DFT results

Crystal, Space group, System, Functional, Remark, Result
ThNi₂(10-11)/CaSnF₆(01-12), -, -, r2SCAN+rVV10, this method failed a lab check: work of separation, work of separation 2.64 J/m²
BaAu2Al2, I4/mmm, -, DFT-r2SCAN, -, width of hyperbolic range 0.00 eV; mean interband ε2 from 800 to 2500 nm 32
alpha-mercuric iodide, -, "(001) face, I termination above Hg, from the bulk band edges", DFT-HSE06, -, surface electron affinity 4.51 eV
VPd, P4/mmm, -, DFT-r2SCAN, -, density 9.389 g/cm³; lattice constant a 2.666 Å; lattice constant c 3.915 Å; mean distance from the Pd site to its 12 nearest neighbours 2.701 Å
ScIn₂AlN₄, R-3m, +3.6% biaxial strain parallel to (0001), DFT (LDA), -, "energy relative to the unstrained cell 39.11 meV/atom; mean in-plane stress, positive in tension 15.24 GPa"
tetragonal strontium stannate, -, -, r2SCANh, -, formation energy -2.47 eV/atom
γ-nickel orthosilicate, -, for T = 300 K, r2SCAN+U, -, median free path (heat carriers) 120 nm; median speed (heat carriers) 4.4 km/s; median lifetime (heat carriers) 26 ps
Ta3W8N18, Amm2, (311) surface, DFT-PBEsol, -, surface energy 2.44 J/m2
cobalt dititanate, Cmcm, -, r2SCAN+DMFT at 600 K, -, "magnetic ions' share of the states at the poorer edge of the gap by DMFT, taken as 0 if there is no gap or a wide band sets it 0.00 %"
LuAgTe₂, P-3m1, -, r2SCAN shifted to the HSE06 gap + SOC, -, refractive index at long wavelengths 3.23; electronic permittivity 10.4; refractive index at 589 nm 4.12; birefringence at long wavelengths 0.056; birefringence at 589 nm 0.325; onset of direct absorption at 1 per μm 1.85 eV
CH₄FrN₃, Pnma, -, r2SCAN+rVV10 shifted to the HSE06 gap, -, refractive index at long wavelengths 1.78; electronic permittivity 3.17; refractive index at 589 nm 1.81; birefringence at long wavelengths 0.126; birefringence at 589 nm 0.142; Abbe number 39
Sc₄MgSnC₂, P-6m2, -, DFT-r2SCAN, -, interband ε2 (0.5 eV) 54; interband ε2 (0.75 eV) 46; interband ε2 (1 eV) 24; interband ε2 (1.25 eV) 20; interband ε2 (1.5 eV) 16; interband ε2 (2 eV) 13
lithium calcium borate, Pbca, -, DFT-r2SCAN, -, field gradient Vzz (Li) -0.164 ×10²¹ V/m²; field gradient's asymmetry (Li) 0.64; quadrupole coupling size (Li) 0.158 MHz; highest NQR line (Li) 0.084 MHz; field gradient Vzz (Ca) 1.24 ×10²¹ V/m²; field gradient's asymmetry (Ca) 0.47
Ba₂ZrSe₄, I4/mmm, -, r2SCAN and r2SCAN+rVV10, -, highest polar longitudinal frequency 307 cm-1
rhodium monohydride, Fm-3m, "(111) face, half a layer of H termination above Rh", DFT-r2SCAN, -, outer atoms move out from slab middle (H) -0.32 Å
ZrS₂(0001)/NaMgAs(001) heterojunction, -, -, r2SCAN+rVV10 with HSE06 band edges, -, valence offset (film less substrate) -1.13 eV; conduction offset (film less substrate) -1.22 eV
ammonium metaarsenite, P2₁/c, positive charge carriers (holes), HSE06 + SOC, -, highest power factor over relaxation time (300 K) 13 ×10¹⁰ W/(m K² s); highest power factor over relaxation time (600 K) 23 ×10¹⁰ W/(m K² s); highest power factor over relaxation time (900 K) 28 ×10¹⁰ W/(m K² s)
Ti₂TaNi, P4/mmm, -, rVV10, -, formation energy -0.19 eV/atom
RbK₂UBr₆, R3, -, r2SCAN+U, -, "band centre from the valence band top (filled shells, U 5f) -0.05 eV; electrons per atom (filled shells, Br 4p) 5.6; band centre from the valence band top (filled shells, Br 4p) -3.17 eV"
ordered In₀.₁₂₅Ga₀.₈₇₅P, Amm2, "V(P)⁰ (site 2 of 4), simulation box of 32 atoms", AK13, -, calculated widest gap near the Fermi level 0.575 eV; calculated gap between filled and empty levels 0.000 eV
MgMnO₂, R-3m, -, r2SCAN+U, -, mean electron effective mass 0.35 m_e
Sc3Mn3Ge2Si, P-62m, -, DFT-r2SCAN, -, field gradient Vzz (Si) -1.52 ×10²¹ V/m²; field gradient's asymmetry (Si) 0.14
LaInS₂, R-3m, -, DFT (LDA), -, lowest optical phonon at the zone centre (negative if imaginary) 50.16 cm⁻¹
BaAuScTe₃, P2₁/m, -, r2SCAN+rVV10, -, elastic constant (C11) 43.5 GPa; elastic constant (C12) 24.9 GPa; elastic constant (C13) 35.7 GPa; elastic constant (C22) 84.2 GPa; elastic constant (C23) 29.7 GPa; elastic constant (C33) 63.7 GPa
calcium acid pyrophosphate, C2/c, "(112) face, H termination above O, O, O and H, from the bulk band edges", DFT-HSE06, -, surface ionization energy 8.97 eV
SrMg₂Ti₂O₇, Imm2, "-3% strain along [100], no Poisson relaxation", DFT-r2SCAN, -, lowest optical phonon at the zone centre (negative if imaginary) 112.3 cm⁻¹; mean electronic relative permittivity 4.596; long-wavelength refractive index (mean over directions) 2.144
Ti₂Pt₉Sn, P-3m1, -, DFT-r2SCAN, -, logarithmic mean energy of the phonons that couple in r2SCAN 10.8 meV; product of λ and the phonons' mean square energy 32 meV²
CaTlO₆I, P312, -, HSEsol, -, calculated smallest direct gap 3.401 eV
ScAgTe₂, P3m1, -, DFT-r2SCAN, -, lowest optical phonon at the zone centre (negative if imaginary) 54.05 cm⁻¹
In₂GeS, I-42d, for T = 300 K, r2SCAN+rVV10, -, lattice thermal conductivity (a) 8.6 W/(m K); lattice thermal conductivity (b) 8.6 W/(m K); lattice thermal conductivity (c) 8.0 W/(m K)
Cu₂InAlS₄, I-42m, electron transport, r2SCAN + SOC, "The undoped crystal's own electrons and holes change the coefficient by 10 μV/K or more up to 10¹⁸ per cm³ at 900 K, and the second set's often at heavier doping and lower temperature too. Those values hang on the gap, and on giving electrons and holes the same relaxation time. r2SCAN usually makes a gap too narrow. HSE06 gives these bands a gap of 1.75 eV", Seebeck coefficient at 900 K (doping 1e+18 per cm³) -422 μV/K; Seebeck coefficient at 900 K (doping 1e+19 per cm³) -258 μV/K; Seebeck coefficient at 900 K (doping 1e+20 per cm³) -112 μV/K
BePbS2, Pmc21, -, DFT (LDA), doubtful: the result may owe much to the strain of another method's geometry, calculated band gap 1.05 eV